First-principles data

Crystal  Space group  Case  Method  Result
SnSeTe (Te content 25%)  Pnma, orthorhombic  random mixed crystal  DFT-HSE06  theoretical energy gap including spin-orbit interaction 0.95 eV; theoretical lowest direct bandgap 1.33 eV
Ca2PdPt3Sb4  P-4m2  -  DFT-HSE06  theoretical energy gap including spin-orbit interaction 0.00 eV
MgTi0.5Ge0.5O3  R-3, rhombohedral  random mixed crystal  DFT-HSE06  theoretical energy gap including spin-orbit interaction 5.29 eV
TaSbO5  C2/c, monoclinic  random mixed crystal  DFT-HSE06  theoretical energy gap including spin-orbit interaction 3.71 eV
LaSbS  P4/nmm, tetragonal  -  DFT-HSE06  theoretical energy gap including spin-orbit interaction 0.00 eV
Fe3Cr3Ta6C2  Imm2, orthorhombic  -  DFT-r2SCAN  theoretical energy gap including spin-orbit interaction 0.00 eV
Ag2HgGeSe4  I-42m  -  r2SCAN+rVV10  theoretical energy gap including spin-orbit interaction 0.00 eV
SrW0.25Cr0.75O4  I4_1/a, tetragonal  random mixed crystal  DFT-HSE06  theoretical energy gap including spin-orbit interaction 3.97 eV; theoretical lowest direct bandgap 4.04 eV; theoretical band gap bowing parameter 2.37 eV